Q: What does PBEsol give for Pt₂AuSn₄ (R3̄m, rhombohedral)?
A: The unit cell volume (hexagonal axes, Z = 3) is 456.4 Å³.

Q: What does r2SCAN give for SrCdGe (Pnma, orthorhombic)?
A: The cell volume V is 307.3 Å³ and the number of formula units Z is 4.

Q: What does MEAM (force field) give for CoAl₆ (I4/mmm, tetragonal)?
A: The unit cell volume (Z = 2) is 211.1 Å³.

Task: estimate the MACE-MPA-0 (machine-learned potential) result for KFe2P2 (I4/mmm) (remark: doubtful: it relaxed to a cell whose proportions differ from the given one's by over 8%).
Answer: conventional cell volume (Z = 2) 184.9 Å³

Q: What does HSE06 give for NaSbS₂ (R3̄, rhombohedral)?
A: The cell volume V (hexagonal axes, Z = 18) is 1844 Å³.

Task: estimate the r2SCAN+U result for Na₃GaCr₃O₈ (R3̄m, rhombohedral).
Answer: unit cell volume (hexagonal axes, Z = 3) 482.9 Å³ and volume per atom 10.73 Å³

Task: estimate the HSE06 result for Zr₂Fe₂Al (C2/m, monoclinic).
Answer: conventional cell volume 159.6 Å³, number of formula units Z 2 and volume per atom 15.96 Å³

Q: What does PBE give for Ge₂Si (P3m1, trigonal)?
A: The unit cell volume is 271.9 Å³ and the number of atoms in the cell is 12.

Q: What does PET-OMat-S (machine-learned potential) give for ZnGeN₂ (P3m1, trigonal)?
A: The cell volume (4 atoms) is 47.85 Å³.

Q: What does r2SCAN give for Mg4NiS5 (P-3m1)?
A: The conventional cell volume (10 atoms) is 169.4 Å³.

Task: estimate the PBEsol result for Fe₂InSi (P4/mmm, tetragonal).
Answer: volume of the unit cell (4 atoms) 50.53 Å³

Task: estimate the r2SCAN result for MgPd₂Ga (P4/mmm, tetragonal).
Answer: volume of the conventional unit cell (4 atoms) 60.44 Å³ and volume per atom 15.11 Å³

Task: estimate the r2SCAN result for BaZrF₆ (R3̄, rhombohedral).
Answer: cell volume (hexagonal axes) 357.1 Å³ and number of atoms in the cell 24

Task: estimate the B3LYP result for Pb₇Bi₄Se₁₃ (C2/m, monoclinic) (remark: it relaxed far from the starting structure).
Answer: unit-cell volume 1560 Å³ and number of atoms in the cell 48

Task: estimate the LDA result for AlB₂P₃ (Cmcm, orthorhombic).
Answer: unit cell volume 389.8 Å³ and number of formula units Z 4

Task: estimate the EAM (force field) result for Fe3CoPd8 (P2/m).
Answer: volume of the unit cell (Z = 1) 165.4 Å³ and volume per atom 13.78 Å³

Q: What does MACE-MPA-0 (machine-learned potential) give for BaSr₂Cd₃O₆ (C2, monoclinic)?
A: The unit cell volume (Z = 2) is 458.9 Å³ and the volume per atom is 19.12 Å³.

Task: estimate the r2SCAN result for InSn₂Te₃ (P3̄m1, trigonal).
Answer: volume of the unit cell 189.0 Å³, number of atoms in the cell 6 and volume per atom 31.50 Å³

Task: estimate the HSE06 result for Fe2Ni (P-3m1).
Answer: unit-cell volume (Z = 2) 73.03 Å³

Task: estimate the r2SCAN+rVV10 result for cotunnite (PbCl₂) (Pnma, orthorhombic).
Answer: conventional cell volume (12 atoms) 309.5 Å³

Q: What does PET-OMAD-S (machine-learned potential) give for Ag₂BrCl (P4/mmm, tetragonal)?
A: The unit-cell volume is 86.24 Å³ and the number of formula units Z is 1.

Task: estimate the SOGGA result for PdCoSn (P4/nmm, tetragonal).
Answer: unit-cell volume 93.02 Å³ and number of formula units Z 2

Q: What does PBEsol give for TaPd5 (F-43m)?
A: The volume of the unit cell is 367.2 Å³ and the number of atoms in the cell is 24.

Q: What does LDA give for Nb₂MoSi₆ (C222, orthorhombic)?
A: The cell volume V is 247.7 Å³ and the number of formula units Z is 2.